DFT results

When AlAg₅La₆ (Cmmm, no. 65) is calculated with r2SCAN, the unit cell volume (Z = 2) is 667.7 Å³.